Calculated properties

CaLuPd2 in Fm-3m was studied in DFT (PBE), where its cell volume (Z = 4) equals 336.6 Å³.